TaPtSe4 (P2/m, no. 10) by r2SCAN+D3(BJ) => volume of the conventional unit cell (6 atoms) 136.2 Å³